r²SCAN+U predicts that NaMnZr2F11 in C2/m has a bulk over shear modulus of 2.71, a longitudinal sound speed of 5.31 km/s, a transverse sound speed of 2.64 km/s, a mean sound speed of 2.96 km/s, a Debye temperature of 359 K and a minimum lattice thermal conductivity of 0.98 W/(m K).
r²SCAN+rVV10 gives AgBiSbS4 in Imma (remark: metallic, and in good metals electrons carry most of the heat) a bulk over shear modulus of 4.34, a longitudinal sound speed of 3.89 km/s, a transverse sound speed of 1.63 km/s, a mean sound speed of 1.85 km/s, a Debye temperature of 189 K and a minimum lattice thermal conductivity of 0.47 W/(m K).
r²SCAN gives La<sub>4</sub>RhAu in No. 124 (remark: metallic, and in good metals electrons carry most of the heat) a bulk over shear modulus of 6.81, a longitudinal sound speed of 2.72 km/s, a transverse sound speed of 0.95 km/s, a mean sound speed of 1.09 km/s, a Debye temperature of 104 K and a minimum lattice thermal conductivity of 0.27 W/(m K).
r²SCAN predicts that CaZr<sub>4</sub>Zn<sub>5</sub> in No. 123 (remark: metallic, and in good metals electrons carry most of the heat) has a bulk over shear modulus of 1.97, a longitudinal sound speed of 4.92 km/s, a transverse sound speed of 2.71 km/s, a mean sound speed of 3.02 km/s, a Debye temperature of 335 K and a minimum lattice thermal conductivity of 0.80 W/(m K).
r²SCAN+rVV10 gives ordered La<sub>2</sub>Se<sub>0.5</sub>S<sub>2.5</sub> in No. 71 a bulk over shear modulus of 2.49, a longitudinal sound speed of 4.70 km/s, a transverse sound speed of 2.40 km/s, a mean sound speed of 2.69 km/s, a Debye temperature of 262 K and a minimum lattice thermal conductivity of 0.56 W/(m K).
r²SCAN gives Ca<sub>3</sub>ZnGa<sub>3</sub> in No. 12 (remark: metallic, and in good metals electrons carry most of the heat) a bulk over shear modulus of 1.59, a longitudinal sound speed of 4.66 km/s, a transverse sound speed of 2.73 km/s, a mean sound speed of 3.02 km/s, a Debye temperature of 313 K and a minimum lattice thermal conductivity of 0.68 W/(m K).
r²SCAN gives Zr2FePdSb2 in I-42d a bulk over shear modulus of 2.03, a longitudinal sound speed of 5.31 km/s, a transverse sound speed of 2.90 km/s, a mean sound speed of 3.23 km/s, a Debye temperature of 354 K and a minimum lattice thermal conductivity of 0.84 W/(m K).
r²SCAN gives NiRh<sub>4</sub>Ir<sub>4</sub> in No. 139 (remark: metallic, and in good metals electrons carry most of the heat) a bulk over shear modulus of 1.77, a longitudinal sound speed of 5.70 km/s, a transverse sound speed of 3.24 km/s, a mean sound speed of 3.60 km/s, a Debye temperature of 449 K and a minimum lattice thermal conductivity of 1.2 W/(m K).